{"formula": "La2OSeF2", "sg": "P63/m", "case": "at 600 K", "xc": "r²SCAN", "cutoff frequency for 50% of the phonon heat transport in 100 nm grains [cm⁻¹]": 59, "cutoff frequency for 90% of the phonon heat transport in 100 nm grains [cm⁻¹]": 137}
{"formula": "monoclinic PbSeO₄", "case": "evaluated at temperature T = 300 K", "xc": "r²SCAN", "cutoff frequency for 50% of the phonon heat transport in 100 nm grains [cm⁻¹]": 38, "cutoff frequency for 90% of the phonon heat transport in 100 nm grains [cm⁻¹]": 402}
{"formula": "CaAl₂S₄", "sg": "No. 70", "case": "evaluated at temperature T = 600 K", "xc": "r²SCAN", "cutoff frequency for 50% of the phonon heat transport in 100 nm grains [cm⁻¹]": 61, "cutoff frequency for 90% of the phonon heat transport in 100 nm grains [cm⁻¹]": 304}
{"formula": "Sr₃Al₃N₅", "sg": "No. 2", "case": "evaluated at temperature T = 300 K", "xc": "r²SCAN", "cutoff frequency for 50% of the phonon heat transport in 100 nm grains [cm⁻¹]": 78, "cutoff frequency for 90% of the phonon heat transport in 100 nm grains [cm⁻¹]": 369}